DFT results

PBE+D3(BJ) predicts that TiSn2S4Se2 [C2/m] has a unit cell volume of 398.0 Å³ and a number of atoms in the cell of 18.

r2SCAN meta-GGA gives Y3CrC3 [Cmcm] a unit cell volume (Z = 4) of 455.0 Å³.

DFT (PBEsol) predicts that PbTiO3 [P4mm] has a unit cell volume of 62.64 Å³ and a number of atoms in the cell of 5.

HSE06 hybrid DFT predicts that TlScF6 [R-3] (remark: doubtful: two programs disagree under PBEsol) has a unit cell volume (hexagonal axes) of 417.8 Å³ and a number of atoms in the cell of 24.

DFT (PBE) predicts that SrNi2As2 [I4/mmm] has a unit cell volume (10 atoms) of 183.9 Å³.

r2SCAN meta-GGA gives TiNbC2 [Fd-3m] a unit cell volume (Z = 16) of 686.3 Å³.

EAM (force field) gives Ni2Co3Pd [P-6m2] a unit cell volume of 70.98 Å³ and a number of atoms in the cell of 6.

PET-MAD-S 1.6+D3(BJ) (machine-learned potential) predicts that Zr4N4AtI3 [P-1] has a unit cell volume of 585.6 Å³ and a number of atoms in the cell of 24.

r2SCAN meta-GGA gives Sr3Zn2P4 [C2/m] a unit cell volume of 412.6 Å³, a number of atoms in the cell of 18 and a volume per atom of 22.92 Å³.

r2SCAN meta-GGA gives TaMoCo5Rh [P4/mmm] a unit cell volume of 95.57 Å³ and a number of formula units Z of 1.

r2SCAN meta-GGA predicts that Ti5AlGe2 [Cmcm] has a unit cell volume of 522.2 Å³, a number of formula units Z of 4 and a volume per atom of 16.32 Å³.

r2SCAN meta-GGA gives L12 YbAl3 a unit cell volume of 73.94 Å³ and a number of atoms in the cell of 4.

r2SCAN meta-GGA predicts that SmZn12 [I4/mmm] has a unit cell volume of 396.5 Å³, a number of formula units Z of 2 and a volume per atom of 15.25 Å³.

r2SCAN+U gives CsK2PuO5 [Immm] a unit cell volume (18 atoms) of 342.2 Å³ and a volume per atom of 19.01 Å³.

DFT (PBEsol) gives ZrCo3Ni3Si6 [Cmm2] a unit cell volume (26 atoms) of 308.4 Å³ and a volume per atom of 11.86 Å³.

DFT (PBE) predicts that Ho2Ir7 [R-3m] has a unit cell volume (hexagonal axes, Z = 6) of 951.5 Å³.